Simulation summary

- cubic SnP: PET-OMAD-S (machine-learned potential) unit cell volume (Z = 4) 167.3 Å³, volume per atom 20.92 Å³
- Br1 Cl1 Mg2 S4 Sb2 (Cm): LDA unit-cell volume 428.2 Å³, number of formula units Z 2, volume per atom 21.41 Å³
- yttrium nickel germanide (YNi4Ge) (Cmmm): MACE-MPA-0 (machine-learned potential) unit cell volume 169.5 Å³, number of formula units Z 2
- strontium ruthenium oxide (SrRu2O6) (P-31m): PET-OMat-S (machine-learned potential) unit-cell volume 126.7 Å³, number of formula units Z 1, volume per atom 14.08 Å³
- Li5BrCl4 (Cmc21): PBE conventional cell volume 874.4 Å³, number of formula units Z 4, volume per atom 21.86 Å³
- molybdenum carbide (Mo2C) (Pnma): PBEsol unit-cell volume 146.4 Å³, number of formula units Z 4
- PtAg6 (R-3m): r²SCAN cell volume (hexagonal axes, Z = 3) 357.4 Å³, volume per atom 17.02 Å³
- CsPbI2Br perovskite (P4/mmm): revPBE+D3(BJ) cell volume V (Z = 1) 233.1 Å³